Calculated properties

DFT-r2SCAN gives ScNiP (space group No. 62) a modulus of rigidity of 97 GPa and a Young's modulus E of 242 GPa.
DFT-r2SCAN gives RhPtIn4 (space group P4/mmm) a modulus of rigidity of 31.3 GPa, a Young's modulus E of 85.5 GPa, a Poisson's ratio (μ) of 0.37, a mass density of 9.76 g/cm^3, a bulk modulus −V(∂P/∂V) of 107 GPa and an elastic anisotropy (universal index) of 0.02.
DFT-r2SCAN predicts that MnAlSi (space group No. 43) has a modulus of rigidity of 110 GPa and a Young's modulus E of 253 GPa.
DFT-r2SCAN gives CuPt-ordered GaAlAs2 (space group R3m) a modulus of rigidity of 46 GPa and a Young's modulus E of 115 GPa.
DFT-r2SCAN predicts that Sr2Ca2In2N (space group No. 141) has a modulus of rigidity of 32.1 GPa, a Young's modulus E of 76.7 GPa, a Poisson's ratio (μ) of 0.20, a mass density of 4.30 g/cm^3, a bulk modulus −V(∂P/∂V) of 42.0 GPa and an elastic anisotropy (universal index) of 0.19.
r²SCAN+rVV10 gives Sc3GeC (space group No. 221) a modulus of rigidity of 93 GPa and a Young's modulus E of 219 GPa.
r²SCAN+rVV10 predicts that MnSb2N4H8S4 (space group No. 15) has a modulus of rigidity of 16.0 GPa, a Young's modulus E of 40.8 GPa, a Poisson's ratio (μ) of 0.28, a mass density of 3.28 g/cm^3, a bulk modulus −V(∂P/∂V) of 28.5 GPa and an elastic anisotropy (universal index) of 1.1.
r²SCAN+rVV10 gives PtAu2Sb6 (space group No. 162) a modulus of rigidity of 33.2 GPa, a Young's modulus E of 88.6 GPa, a Poisson's ratio (μ) of 0.34, a mass density of 9.58 g/cm^3, a bulk modulus −V(∂P/∂V) of 88.9 GPa and an elastic anisotropy (universal index) of 0.22.
DFT-r2SCAN predicts that La3Co2Si2N3 (space group I4/mmm) has a modulus of rigidity of 81.2 GPa, a Young's modulus E of 207 GPa, a Poisson's ratio (μ) of 0.27, a mass density of 6.65 g/cm^3, a bulk modulus −V(∂P/∂V) of 151 GPa and an elastic anisotropy (universal index) of 0.09.
r²SCAN+rVV10 predicts that CuCd2GaSe4 (space group I-42m) has a modulus of rigidity of 20.3 GPa, a Young's modulus E of 55.0 GPa, a Poisson's ratio (μ) of 0.35, a mass density of 5.64 g/cm^3, a bulk modulus −V(∂P/∂V) of 61.7 GPa and an elastic anisotropy (universal index) of 0.88.
r²SCAN+rVV10 predicts that ZnInGaSe3S (space group No. 1) has a modulus of rigidity of 23.3 GPa, a Young's modulus E of 59.2 GPa, a Poisson's ratio (μ) of 0.27, a mass density of 4.99 g/cm^3, a bulk modulus −V(∂P/∂V) of 42.7 GPa and an elastic anisotropy (universal index) of 1.1.
DFT-r2SCAN gives Ta3W4Mo (space group No. 123) a modulus of rigidity of 105 GPa, a Young's modulus E of 279 GPa, a Poisson's ratio (μ) of 0.33, a mass density of 17.3 g/cm^3, a bulk modulus −V(∂P/∂V) of 270 GPa and an elastic anisotropy (universal index) of 0.11.
DFT-r2SCAN predicts that LuFe4B (space group P6/mmm) has a modulus of rigidity of 93.3 GPa, a Young's modulus E of 235 GPa, a Poisson's ratio (μ) of 0.26, a mass density of 8.89 g/cm^3, a bulk modulus −V(∂P/∂V) of 161 GPa and an elastic anisotropy (universal index) of 0.02.
DFT-r2SCAN predicts that Pd3Ge (space group No. 62) has a modulus of rigidity of 38.9 GPa, a Young's modulus E of 108 GPa, a Poisson's ratio (μ) of 0.38, a mass density of 10.7 g/cm^3, a bulk modulus −V(∂P/∂V) of 147 GPa and an elastic anisotropy (universal index) of 0.83.
DFT-r2SCAN predicts that ScPtCu (space group No. 63) has a modulus of rigidity of 48.7 GPa, a Young's modulus E of 132 GPa, a Poisson's ratio (μ) of 0.35, a mass density of 10.8 g/cm^3, a bulk modulus −V(∂P/∂V) of 147 GPa and an elastic anisotropy (universal index) of 0.51.
DFT-r2SCAN predicts that Y2GeAs (space group Cmcm) has a modulus of rigidity of 51.8 GPa, a Young's modulus E of 128 GPa, a Poisson's ratio (μ) of 0.24, a mass density of 5.65 g/cm^3, a bulk modulus −V(∂P/∂V) of 80.8 GPa and an elastic anisotropy (universal index) of 0.80.
DFT-r2SCAN gives BeHfTe (space group P4/nmm) a modulus of rigidity of 24 GPa and a Young's modulus E of 59 GPa.
r²SCAN+rVV10 predicts that HgSnAs2 (space group No. 166) has a modulus of rigidity of 30 GPa and a Young's modulus E of 80 GPa.
DFT-r2SCAN gives Be2O(CN2) (space group P-4m2) a modulus of rigidity of 49 GPa and a Young's modulus E of 134 GPa.
DFT-r2SCAN gives YScTa2Ge2 (space group No. 99) a modulus of rigidity of 57.6 GPa, a Young's modulus E of 149 GPa, a Poisson's ratio (μ) of 0.29, a mass density of 8.84 g/cm^3, a bulk modulus −V(∂P/∂V) of 117 GPa and an elastic anisotropy (universal index) of 2.7.
DFT-r2SCAN predicts that LaCdON (space group No. 166) has a modulus of rigidity of 46 GPa and a Young's modulus E of 123 GPa.
r²SCAN+rVV10 predicts that Ba2BiGeS5 (space group Cmc21) has a modulus of rigidity of 22.3 GPa, a Young's modulus E of 57.3 GPa, a Poisson's ratio (μ) of 0.28, a mass density of 4.93 g/cm^3, a bulk modulus −V(∂P/∂V) of 41.3 GPa and an elastic anisotropy (universal index) of 0.89.
DFT-r2SCAN gives Sc3Ir5B2 (space group No. 127) a modulus of rigidity of 119 GPa, a Young's modulus E of 303 GPa, a Poisson's ratio (μ) of 0.28, a mass density of 13.3 g/cm^3, a bulk modulus −V(∂P/∂V) of 225 GPa and an elastic anisotropy (universal index) of 0.04.
r²SCAN+rVV10 predicts that NaSi3BO8 (space group P21) has a modulus of rigidity of 49 GPa and a Young's modulus E of 116 GPa.